First-principles data

cubic NbBaO3
functional: LAK
cell volume (5 atoms): 72.59 Å³

orthorhombic Ni2PtTi [#63]
functional: PBEsol
cell volume: 199.9 Å³
number of formula units Z: 4

tetragonal VTaO5 [#107]
functional: SevenNet-0 (machine-learned potential)
cell volume (14 atoms): 246.7 Å³

trigonal B6Sb5P [#157]
functional: r²SCAN+D3(BJ)
cell volume (12 atoms): 199.1 Å³
volume per atom: 16.59 Å³

monoclinic Rh2La5 [#15]
functional: r²SCAN
cell volume (28 atoms): 853.2 Å³

La4Zr3O12 [R-3]
functional: PBE
cell volume (hexagonal axes): 803.4 Å³
number of formula units Z: 3

cubic Al8Ag7Ni [#221]
functional: r²SCAN
cell volume: 250.2 Å³
number of formula units Z: 1

trigonal Sn2ZnCdGeTe3Se2 [#156]
functional: r²SCAN
cell volume: 294.7 Å³
number of atoms in the cell: 10
volume per atom: 29.47 Å³